{"formula": "hcp Au", "xc": "EAM (force field)", "volume of the unit cell [Å³]": 33.66, "number of atoms in the cell": 2}
{"formula": "Nb2AuCuSi4", "sg": "No. 115", "xc": "GGA-PBEsol", "volume of the unit cell (Z = 1) [Å³]": 116.6}
{"formula": "DyPt2Si2", "sg": "No. 129", "xc": "r²SCAN", "volume of the unit cell (Z = 2) [Å³]": 170.7}
{"formula": "Na2Ni2CS", "sg": "No. 99", "xc": "PET-MAD-S 1.6 (machine-learned potential)", "remark": "doubtful: it relaxed to a cell whose proportions differ from the given one's by over 8%", "volume of the unit cell [Å³]": 108.6, "number of atoms in the cell": 6}
{"formula": "NbFeRuAl", "sg": "No. 216", "xc": "r²SCAN", "volume of the unit cell [Å³]": 219.5, "number of formula units Z": 4}
{"formula": "Li2LaIn", "sg": "No. 225", "xc": "SCAN", "volume of the unit cell [Å³]": 356.3, "number of atoms in the cell": 16}
{"formula": "KNbWO6", "sg": "No. 8", "xc": "r²SCAN", "volume of the unit cell [Å³]": 253.3, "number of atoms in the cell": 18, "volume per atom [Å³]": 14.07}
{"formula": "IrNi", "sg": "No. 123", "xc": "PET-OMAD-S (machine-learned potential)", "volume of the unit cell (2 atoms) [Å³]": 24.56}
{"formula": "Ca4TaNbN6", "sg": "No. 5", "xc": "GGA-PBEsol", "volume of the unit cell [Å³]": 361.4, "number of formula units Z": 2}
{"formula": "B6N5P", "sg": "No. 38", "xc": "r²SCAN+D3(BJ)", "volume of the unit cell (Z = 2) [Å³]": 241.0}
{"formula": "NiSeO3", "sg": "No. 62", "xc": "r²SCAN+U+rVV10", "volume of the unit cell (20 atoms) [Å³]": 217.4}
{"formula": "HfTiAl", "sg": "No. 194", "xc": "GGA-PBEsol", "volume of the unit cell (Z = 2) [Å³]": 107.0, "volume per atom [Å³]": 17.83}
{"formula": "Ca2Bi", "sg": "No. 139", "xc": "r²SCAN+rVV10", "volume of the unit cell [Å³]": 391.2, "number of atoms in the cell": 12}
{"formula": "BaSnZr2O6", "sg": "No. 123", "xc": "GGA-PBE", "volume of the unit cell (Z = 1) [Å³]": 149.2}
{"formula": "SnGeO3", "sg": "No. 8", "xc": "GGA-PBE", "volume of the unit cell (20 atoms) [Å³]": 301.5}
{"formula": "NbMoCH", "sg": "No. 119", "xc": "r²SCAN", "volume of the unit cell [Å³]": 161.8, "number of formula units Z": 4, "volume per atom [Å³]": 10.11}
{"formula": "Cs2NaTaSe4", "sg": "No. 70", "xc": "r²SCAN+rVV10", "volume of the unit cell [Å³]": 2392, "number of atoms in the cell": 64, "volume per atom [Å³]": 37.38}
{"formula": "Pd2CuIn", "sg": "No. 123", "xc": "r²SCAN", "volume of the unit cell (4 atoms) [Å³]": 60.96}
{"formula": "Au2BiCl", "sg": "No. 160", "xc": "PBEsol+D4", "remark": "doubtful: it relaxed to a cell whose proportions differ from the given one's by over 8%", "volume of the unit cell (hexagonal axes) [Å³]": 287.2, "number of formula units Z": 3}
{"formula": "Ta2TcRh", "sg": "No. 225", "xc": "r²SCAN", "volume of the unit cell (16 atoms) [Å³]": 255.2}
{"formula": "Ir2Hg5", "sg": "C2/m", "xc": "GGA-PBEsol", "volume of the unit cell (Z = 2) [Å³]": 303.8}
{"formula": "Li18Cu12P13", "sg": "No. 146", "xc": "r²SCAN", "volume of the unit cell (hexagonal axes) [Å³]": 1712, "number of formula units Z": 3}
{"formula": "Ca5Sb3F", "sg": "No. 193", "xc": "r²SCAN", "volume of the unit cell [Å³]": 501.7, "number of formula units Z": 2}
{"formula": "Ni3Pd4", "sg": "C2/m", "xc": "r²SCAN", "volume of the unit cell [Å³]": 186.2, "number of formula units Z": 2}